First-principles data

When CaLu2O4 in Fd-3m is calculated with r2SCAN, the total magnetic moment is 0.00 μB/formula unit.
When Sr2Ni2GeP in Pnma is calculated with r2SCAN+rVV10, the total magnetic moment is 0.00 μB/formula unit.
We ran LDA on YMn2SiP in I4mm (remark: another spin order may be lower) and found that its total magnetic moment is 3.60 μB/formula unit.
When rutile NbO2 is calculated with r2SCAN+rVV10, the total magnetic moment is 0.00 μB/formula unit.
When La2NbRh3Be12 in P6/mmm is calculated with r2SCAN, the total magnetic moment is 0.00 μB/formula unit.
When LaVO3 in Imma is calculated with TM, the total magnetic moment is 0.01 μB/formula unit.
When Ti6FeZn5 in Immm is calculated with r2SCAN, the total magnetic moment is 0.00 μB/formula unit.
We ran r2SCAN on TlV3O8 in P21/m and found that its total magnetic moment is 0.00 μB/formula unit.
When Ca4NiO5 in P4/nmm is calculated with r2SCAN+U, the total magnetic moment is 0.00 μB/formula unit.
When MgNi2Co2O5 in R-3m is calculated with r2SCAN+U, the total magnetic moment is 0.00 μB/formula unit.
We ran optPBE-vdW on Cu8Co in I4/mmm (remark: other calculations of this phase find no net moment) and found that its total magnetic moment is 1.23 μB/formula unit.
We ran r2SCAN on Bi2Al4O9 in Pbam and found that its total magnetic moment is 0.00 μB/formula unit.